Calculated properties

Within DFT (r2SCAN), Zr3GaN2 [P63/mmc, #194] is found to have a unit cell volume (Z = 2) of 176.5 Å³.
Within DFT (PBEsol), GaScIn2N4 [Cm] is found to have a cell volume V of 183.4 Å³ and a number of formula units Z of 2.
Within OFR2, ScSb (scandium antimonide) [P63/mmc, #194] is found to have a unit cell volume (4 atoms) of 101.4 Å³ and a volume per atom of 25.36 Å³.
AlZr4SiC2 [P-6m2, #187] was studied in WC, where its cell volume equals 131.1 Å³ and its number of formula units Z equals 1.
Within DFT (r2SCAN), La5C2Cl9 [P-1] is found to have a cell volume V of 799.0 Å³ and a number of atoms in the cell of 32.
C18H12O14Y2 [P-1, #2] was studied in r²SCAN+rVV10, where its volume of the conventional unit cell (46 atoms) equals 489.9 Å³.
In2Ag7Mg3 [I4/mmm, #139] was studied in DFT (r2SCAN), where its volume of the unit cell equals 439.0 Å³ and its number of formula units Z equals 2.
Within DFT (r2SCAN), K2NbO3F [I4mm] is found to have a cell volume V of 214.6 Å³, a number of atoms in the cell of 14 and a volume per atom of 15.33 Å³.
Within DFT (r2SCAN), Sr2TaP2 [P-421m] is found to have a unit cell volume (Z = 16) of 2007 Å³.
BaPtCl6 (barium hexachloroplatinate) [F-43m, #216] was studied in DFT (r2SCAN), where its unit cell volume equals 896.3 Å³ and its number of atoms in the cell equals 32.
MgHf3N [Cmcm] was studied in DFT (r2SCAN), where its cell volume equals 355.2 Å³ and its number of formula units Z equals 4.
SnPd2Zr2 [P4/mbm, #127] was studied in DFT (PBEsol), where its volume of the unit cell (10 atoms) equals 188.6 Å³ and its volume per atom equals 18.86 Å³.
MoRb4SeS3 [R3m, #160] was studied in PET-OMat-S (machine-learned potential), where its cell volume (hexagonal axes, 27 atoms) equals 956.0 Å³ and its volume per atom equals 35.41 Å³.
Br (bromine) [I-43m, #217] was studied in DFT-LDA, where its unit-cell volume equals 701.9 Å³ and its number of atoms in the cell equals 16.
ZrTi2B4C [R-3m] was studied in DFT (r2SCAN), where its unit cell volume (hexagonal axes, 24 atoms) equals 230.4 Å³ and its volume per atom equals 9.600 Å³.
Within DFT (r2SCAN), Pd4Te [P-421c, #114] is found to have a cell volume V (Z = 2) of 171.7 Å³.